triclinic CaSi₂O₅, point defect Hᵢ, at the defect's most favorable μ limit by r2SCAN with HSE06 band edges => energy of defect formation with the Fermi level at the gap centre 1.57 eV
3R-MoS₂, point defect F(S), Wyck. 3a, frac. coords. 0 0 0.42, most defect-favoring growth limit by r2SCAN+rVV10 with HSE06 band edges => energy of defect formation with the Fermi level at the gap centre 1.43 eV
Zn₄P₆ON₁₂ in I4̄3m, point defect Pm(Zn), in equilibrium with the competing phases the host would decompose into by r2SCAN with HSE06 band edges (remark: further charges may be stable) => energy of defect formation with the Fermi level at the gap centre 2.65 eV
Ag₂MgSiS₄ in I4̄, point defect Mg(Ag), Wyck. 2a, frac. coords. 0 0 0, most defect-favoring growth limit by r2SCAN with HSE06 band edges => energy of defect formation with the Fermi level at the gap centre 0.81 eV
La₃BO₃N₂ in Pnma, point defect N(B), at the defect's most favorable μ limit by r2SCAN with HSE06 band edges (remark: further charges may be stable) => energy of defect formation with the Fermi level at the gap centre 4.12 eV
stannite Cu₂MgSnS₄, point defect Mg(Cu), at the defect's most favorable μ limit by r2SCAN with HSE06 band edges (remark: further charges may be stable) => energy of defect formation with the Fermi level at the gap centre 0.46 eV
Sb₂TeSe₂ in R3m, point defect Seᵢ, at the defect's most favorable μ limit by r2SCAN+rVV10 with HSE06 band edges => energy of defect formation with the Fermi level at the gap centre 1.53 eV
SrCa₃Hf₄O₁₂ in Pm, point defect V(Ca), 1b lattice site, (x, y, z) = (0.5, 0.5, 0.41), growth limit where this defect forms most easily by r2SCAN with HSE06 band edges => energy of defect formation with the Fermi level at the gap centre 0.12 eV
tetragonal Sr₂MgWO₆, point defect V(O), Wyckoff site 8h, x = 0.22, y = 0.29, z = 0, growth conditions giving the lowest defect formation energy by r2SCAN with HSE06 band edges (remark: further charges may be stable) => energy of defect formation with the Fermi level at the gap centre -0.64 eV
Tl₂HfSe₃ in P2₁/m, point defect Br(Se), at (0.13, 0.25, 0.69), Wyckoff 2e, for the growth condition that minimizes the defect's E_f by r2SCAN+rVV10 with HSE06 band edges => energy of defect formation with the Fermi level at the gap centre 0.25 eV
Cu₂HgO₄ in I4₁/a, point defect Cr(Cu), in equilibrium with the competing phases the host would decompose into by r2SCAN with HSE06 band edges (remark: further charges may be stable) => energy of defect formation with the Fermi level at the gap centre 1.65 eV
W₂MoSe₂S₄ in P6̄m2, point defect V(S), 2h site at (1/3, 2/3, 0.41), under growth conditions most favorable to the defect by r2SCAN+rVV10 with HSE06 band edges (remark: further charges may be stable) => energy of defect formation with the Fermi level at the gap centre 2.12 eV
Cd2OSe in I-42d, F on Se's site, in the growth that favours it most by r2SCAN with HSE06 band edges (remark: Its formation energy is below zero at every Fermi level, so either the crystal takes up this defect in bulk, or a competing phase that would limit it isn't listed) => energy of defect formation with the Fermi level at the gap centre -0.54 eV
Cu₂CdGeTeS₃ in Cm, point defect N(S), Wyck. 2a, frac. coords. 0.88 0 0.73, most defect-favoring growth limit by r2SCAN with HSE06 band edges => energy of defect formation with the Fermi level at the gap centre 2.29 eV
Sr₄As₂O in I4/mmm, point defect Hᵢ, at the defect's most favorable μ limit by r2SCAN+rVV10 with HSE06 band edges => energy of defect formation with the Fermi level at the gap centre 1.17 eV
CaGeSiO₅ in C2/c, point defect Ge(Si), at the defect's most favorable μ limit by r2SCAN with HSE06 band edges => energy of defect formation with the Fermi level at the gap centre 0.23 eV
C₁₄H₁₀N₆S₄Zn in P2₁2₁2, point defect V(N), equilibrated with the material's decomposition phases, lattice site 4c (0.11, 0.05, 0.4) by r2SCAN+rVV10 with HSE06 band edges (remark: further charges may be stable) => energy of defect formation with the Fermi level at the gap centre 2.23 eV
Ca₂SiB₂O₇ in P4̄2₁m, point defect Oᵢ, at the defect's most favorable μ limit by r2SCAN with HSE06 band edges => energy of defect formation with the Fermi level at the gap centre 1.06 eV
MgCdO₂ in R3̄m, point defect In(Cd), at the defect's most favorable μ limit by r2SCAN with HSE06 band edges => energy of defect formation with the Fermi level at the gap centre -0.91 eV
DyNiBi in F-43m, Dy vacancy, in the growth that favours it most by r2SCAN with HSE06 band edges (remark: further charges may be stable) => energy of defect formation with the Fermi level at the gap centre 1.56 eV
PdGeS₃ in C2/m, point defect V(S), 4i site at (0.42, 0, 0.71), under the growth conditions most favorable for the defect by r2SCAN+rVV10 with HSE06 band edges => energy of defect formation with the Fermi level at the gap centre 1.47 eV
Al₂Te₅ in C2/m, point defect Br(Te), 4i site at (0.41, 0, 0.12), under the growth conditions most favorable for the defect by r2SCAN+rVV10 with HSE06 band edges (remark: further charges may be stable) => energy of defect formation with the Fermi level at the gap centre 0.59 eV
BaHf(PO4)2 in C2/m, Cl on O's site, site 4i at 0.31 0 0.9, in the growth that favours it most by r2SCAN with HSE06 band edges => energy of defect formation with the Fermi level at the gap centre 1.07 eV
BiInS₃ in P2₁/m, point defect Mg(In), at the defect's most favorable μ limit by r2SCAN+rVV10 with HSE06 band edges => energy of defect formation with the Fermi level at the gap centre 0.38 eV